Computed values

* BaY2O2 (I4/mmm, #139): Meep, on r2SCAN wire grid polarizer contrast ratio at 365 nm 3.7 dB, wire-grid transmittance T at λ = 365 nm 57 %